Simulation summary

| formula | symmetry | system | method | remark | result |
|---|---|---|---|---|---|
| MnPdTiSe4 | Cm | - | r²SCAN | - | vibrational free energy at 50 K 26 meV/atom; vibrational free energy at 100 K 21 meV/atom; vibrational free energy at 298 K -35 meV/atom; vibrational free energy at 600 K -182 meV/atom; vibrational free energy at 1000 K -436 meV/atom |
| tetragonal InAlP₂(302) surface | #92 | - | r2SCAN+rVV10 | - | specific surface energy 0.83 J/m2 |
| monoclinic Rb₃Sc₂PuS₆ | #12 | - | r2SCAN+rVV10 | - | calculated electronic band gap 0.94 eV |
| CaAu6Ge2 | P4/mmm | - | r²SCAN | - | σ_abs/V for a small spherical nanoparticle in water at λ = 400–700 nm 18 μm²/μm³; σ_abs/V for a small spherical nanoparticle in water at λ = 700–1350 nm 5.5 μm²/μm³ |
| DyPt3B | P4mm | - | r²SCAN | without LO-TO splitting | highest Γ-point phonon frequency 618 cm⁻¹ |
| tetragonal Fe₂CoPd₉ | #123 | +6.75% shear strain between [001] and [100] | SevenNet-l3i5 (machine-learned potential) | - | total energy per atom referenced to zero strain 21.34 meV/atom; shear stress 6.841 GPa |
| tetragonal HfZrIn | #129 | -1.2% biaxial strain in the (110) plane | r²SCAN | - | lattice constant a 4.202 angstrom; c lattice constant 7.732 angstrom; calculated density 9.358 g cm⁻³; average nearest-neighbor distance 2.955 angstrom; d_min(Hf–first shell) 2.941 angstrom; longest Hf–neighbour distance in the first coordination sphere 3.320 angstrom |
| monoclinic MgGeB₂O₆ | #15 | - | r2SCAN shifted to the HSE06 gap | - | static refractive index n(0) 1.73; optical dielectric constant 2.98; RI at 589 nm 1.74; Δn(λ → ∞) 0.060; birefringence (λ = 589 nm) 0.061; Abbe number 78 |
| orthorhombic Mn₄VPtC₂ | #71 | - | r²SCAN | - | formation energy from the elements -0.01 eV atom⁻¹ |
| glassy 95.8SiO₂·4.2La₂O₃ | - | - | r²SCAN | a learned potential made the glass | total dielectric constant (electronic + ionic) 4.958 |
| monoclinic Fr₃LiIrO₄ | #15 | - | r²SCAN | - | shortest Ir–O distance 1.92 angstrom; shortest Li–O distance 1.99 angstrom; shortest Fr–O distance 3.06 angstrom |
| ZnSnP2 | P-4m2 | +0.8% biaxial strain in the (001) plane | SCAN | - | mean atomic volume 22.7 Å³/atom |
| GaAlSb2 | R3m | - | HSE06+D3 | - | magnetic moment 0.00 Bohr magnetons per atom |
| tetragonal MoRu₅Si₄ | #123 | - | SevenNet-0 (machine-learned potential) | - | bulk modulus 276 GPa |
| rhombohedral KAg₂Zn₂Cl₇ | #155 | - | r2SCAN+rVV10 | - | energy above the convex hull 124 meV/atom; cohesive energy 2.86 eV atom⁻¹; calculated density 2.54 g cm⁻³ |
| wolframite-type InVO4 | P2/c | V vacancy | HSE | further charges may be stable | ε(0/−) − E_v 1.47 eV; E_c − ε(0/−) 1.56 eV; ε(−/4−) − E_v 2.43 eV; E_c − ε(−/4−) 0.61 eV; ε(4−/5−) − E_v 2.44 eV; E_c − ε(4−/5−) 0.60 eV |
| tetragonal Li₄Pd₂GeTe(113) surface | #115 | - | r2SCAN+rVV10 | - | specific surface energy 0.88 J/m2 |
| rhombohedral Hf₂AuP | #166 | - | r²SCAN | - | single-crystal elastic constant C11 213 GPa; single-crystal elastic constant C12 85.6 GPa; single-crystal elastic constant C13 117 GPa; single-crystal elastic constant C33 217 GPa; single-crystal elastic constant C44 93.1 GPa; single-crystal elastic constant C14 38.4 GPa |
| hexagonal CrMoPt₆ | #187 | - | PBEsol+DMFT | - | largest paramagnetic-state d-shell local moment at long times 3.715 μ_B; largest instantaneous d-shell magnetic moment 3.921 μ_B |
| tetragonal CaAl₂Te₄ | #97 | - | GGA-PBEsol | - | low-frequency dielectric constant 16.1 |
| orthorhombic BaCuInS₃ | #63 | - | HSE | - | calculated minimum direct band gap 1.44 eV; calculated fundamental gap including spin–orbit effects 1.44 eV |
| cubic ThPb₃ | #221 | - | r²SCAN | - | maximum phonon frequency 105 cm⁻¹; mean vibrational frequency 65 cm⁻¹; Debye temperature from the mean phonon frequency 125 K; width of the largest phonon bandgap 0 cm⁻¹; ZPVE 12.1 meV/atom; specific heat at constant volume at 298 K 0.116 J g⁻¹ K⁻¹ |
| tetragonal SrAg₂PbS₄ | #121 | - | GGA-PBEsol | - | bulk modulus 52 GPa |
| P4₂/mnm GeO₂ (100)/Cmce LaOS (201) | - | - | r2SCAN+rVV10 | - | work of interfacial separation 1.10 J/m2; shortest distance across the interface 1.82 angstrom; interface dipole potential step ΔV 2.32 eV |
| orthorhombic CsTmZnTe₃ | #63 | N(Te), site 8f at 0 0.38 0.55, in the growth that favours it most | r2SCAN+rVV10 with HSE06 band edges | further charges may be stable | formation energy (E_F = E_g/2) 1.50 eV |
| orthorhombic Sc₂Te₃ | #70 | F(Te), site 16e at 0.38 0.12 0.12, in the growth that favours it most | r2SCAN+rVV10 with HSE06 band edges | - | E_form at the VBM (q = +1) 0.91 eV; E_form at the VBM (q = 0) 1.50 eV |
| monoclinic AgZnAlSe₃ | #8 | - | LDA | - | mean atomic volume 23.0 Å³/atom |
| tetragonal SrPdPtSn₂ | #119 | - | r²SCAN | - | Fermi-level density of states 0.49 per eV per atom |
| monoclinic MoWFe₆ | #12 | 2 + 2 superlattice | GGA-PBEsol | - | electronic density of states near the Fermi level (within about 0.4 eV) 0.979 states/eV per atom; spin polarisation in the vicinity of the Fermi level -10.39 %; highest spin magnetic moment among all atomic sites 2.346 μ_B |
| triclinic LaAlO₃ | #2 | - | r²SCAN | - | electron effective mass 1.00 mₑ |
| orthorhombic Rb₂VS₃ | #63 | - | r2SCAN+rVV10 shifted to the HSE06 gap | - | calculated absorption onset energy minus bandgap 0.08 eV; photon energy hν at the 10 per micron onset of direct absorption 2.15 eV; direct contribution to the absorption coefficient at 589 nm 5.9 per μm; ideal solar cell efficiency for a 0.5 μm thick absorber with direct absorption only 21.5 % |
| delta′-LiAl₃ | - | - | r²SCAN | - | number of 3p electrons per aluminum atom in filled states 2.2; occupied Al 3p band center relative to the Fermi level -3.66 eV |